We ran WC on WPt2Ni (#123) (remark: doubtful: the smearing may have much effect on the result) and found that its magnetic moment is 0.00 μB/formula unit.
We ran PBE+U on FeMn3O7 (#148) (remark: another spin order may be lower) and found that its magnetic moment is 5.00 μB/formula unit.
We ran r2SCAN meta-GGA on RbLuS2 (#194) and found that its magnetic moment is 0.00 μB/formula unit.
When MnCo4Al3 (#166) is calculated with r2SCAN meta-GGA (remark: another spin order may be lower), the magnetic moment is 4.71 μB/formula unit.
We ran r²SCAN+U on V2SiO4 (#51) and found that its magnetic moment is 0.00 μB/formula unit.
When TaCu (#129) is calculated with r²SCAN+rVV10, the magnetic moment is 0.00 μB/formula unit.
We ran r2SCAN meta-GGA on Nb2Fe (#74) and found that its magnetic moment is 1.16 μB/formula unit.
When Nb3IBr7 (#156) is calculated with r²SCAN+rVV10, the magnetic moment is 0.00 μB/formula unit.
When CsAlI4 (#62) is calculated with r²SCAN+rVV10, the magnetic moment is 0.00 μB/formula unit.
We ran DFT (PBEsol) on CaHPO4 (#4) and found that its magnetic moment is 0.00 μB/formula unit.
We ran r2SCAN meta-GGA on ThNbC2 (#166) and found that its magnetic moment is 0.00 μB/formula unit.
We ran r²SCANh on ThZnAsN (#129) and found that its magnetic moment is 0.00 μB/formula unit.